We ran PBE on the Fe-Mo compound Fe2Mo (P63/mmc) (remark: doubtful) and found that its volume of the conventional unit cell (12 atoms) is 147.0 Å³.